DFT results

r2SCAN gives Ti5Mn8 (Cm) a cell volume of 377.5 Å³ and a number of atoms in the cell of 26.

r2SCAN predicts that Ge2 Mo1 Nb3 Si2 (#25) (remark: doubtful: it relaxed to a cell whose proportions differ from the given one's by over 8%) has a cell volume (Z = 1) of 130.2 Å³ and a volume per atom of 16.27 Å³.

rVV10 predicts that Sb4TeSe5 (Cm) has a cell volume (20 atoms) of 585.0 Å³.

vdW-DF-cx gives monoclinic NiP2 (C2/c) a cell volume of 172.3 Å³, a number of atoms in the cell of 12 and a volume per atom of 14.36 Å³.

r2SCAN predicts that Ga2 Sn1 Zn2 (#164) has a cell volume of 98.92 Å³, a number of formula units Z of 1 and a volume per atom of 19.78 Å³.

PBEsol gives Fe2 Mg1 O4 (#141) a cell volume (28 atoms) of 299.9 Å³ and a volume per atom of 10.71 Å³.

r2SCAN+U predicts that NiV2O6·4H2O (#15) has a cell volume (Z = 4) of 818.2 Å³.

OFR2 gives Cu1 In1 Pt1 Ti1 (#216) a cell volume (16 atoms) of 249.7 Å³.

PBE0 gives double perovskite Ba2CoWO6 a cell volume (40 atoms) of 532.4 Å³ and a volume per atom of 13.31 Å³.

vdW-DF3-opt2 predicts that Mn2 O3 (#61) has a cell volume (Z = 16) of 825.6 Å³ and a volume per atom of 10.32 Å³.

MACE-MPA-0 (machine-learned potential) predicts that Hg6 S1 Se1 Te4 (#156) has a cell volume (12 atoms) of 412.4 Å³.

r2SCAN predicts that LuAu2Si2 (I4/mmm) has a cell volume (10 atoms) of 179.6 Å³.

LDA predicts that Br1 Ca3 Cl1 S2 (#8) has a cell volume (14 atoms) of 363.0 Å³.

r2SCAN+D4 gives monoclinic As2Te3 a cell volume of 589.3 Å³, a number of atoms in the cell of 20 and a volume per atom of 29.47 Å³.

PET-MAD-S 1.6 (machine-learned potential) gives Al1 As1 a cell volume (Z = 4) of 183.4 Å³ and a volume per atom of 22.93 Å³.

SevenNet-l3i5 (machine-learned potential) gives B2 Co1 Fe1 (#26) a cell volume (8 atoms) of 62.88 Å³ and a volume per atom of 7.861 Å³.

PBEsol gives C1 Cd1 Pa2 (#194) a cell volume (8 atoms) of 159.7 Å³.

r2SCAN+U gives F6 Mn1 Sr1 (#166) a cell volume (hexagonal axes, Z = 3) of 297.1 Å³.

r2SCAN+rVV10 gives Cl5 Tl3 Zn1 (#140) a cell volume of 978.5 Å³ and a number of formula units Z of 4.

PBEsol gives Cr1 Mo2 N1 Ni1 (#123) a cell volume (5 atoms) of 60.10 Å³.

MACE-MPA-0+D3(BJ) (machine-learned potential) gives trigonal Te (#152) (remark: doubtful: it relaxed to a cell whose proportions differ from the given one's by over 8%) a cell volume of 92.46 Å³ and a number of atoms in the cell of 3.

r2SCAN gives Mo1 Ti1 (#221) a cell volume of 31.33 Å³ and a number of formula units Z of 1.

PBEsol gives VSiC2 (P3m1) a cell volume (Z = 2) of 86.78 Å³.

r2SCAN gives Cs3 S4 Sb1 (#62) a cell volume (32 atoms) of 1194 Å³.

r2SCAN gives Al1 As1 O4 (#4) a cell volume (12 atoms) of 196.4 Å³ and a volume per atom of 16.37 Å³.

r2SCAN predicts that Fe3Co5Pt (Imm2) has a cell volume of 212.0 Å³ and a number of formula units Z of 2.

PBE+D3(BJ) predicts that Al2 As1 Sb1 (#115) has a cell volume of 103.4 Å³, a number of formula units Z of 1 and a volume per atom of 25.85 Å³.

r2SCAN predicts that TaNbC2 (P4/nmm) has a cell volume (8 atoms) of 89.44 Å³.

HSEsol predicts that Ag15 Cd7 Cu1 Ge8 Se32 Sr1 (#1) has a cell volume (Z = 1) of 1642 Å³.

r2SCAN+D3(BJ) gives Hf2 S2 Se4 Zr1 (#8) a cell volume of 437.7 Å³ and a number of atoms in the cell of 18.

r2SCAN predicts that Re1 Rh2 (#63) has a cell volume of 166.5 Å³, a number of atoms in the cell of 12 and a volume per atom of 13.88 Å³.

r2SCAN gives Cd1 Cs4 Ge2 Zn1 (#12) a cell volume of 644.4 Å³ and a number of formula units Z of 2.